DFT results

Pd3Cd2In2 (No. 166) was studied in DFT (r2SCAN), where its reflectance (450 nm) equals 39 %, its reflectance (550 nm) equals 67 %, its reflectance (633 nm) equals 81 % and its reflectance (650 nm) equals 83 %.